Simulation summary

Compound	Space group	Functional	Unit-cell volume (hexagonal axes) [Å³]	Number of atoms in the cell
rhombohedral ZnCdMg$_{2}$Se$_{4}$	No. 160	LDA	598.7	24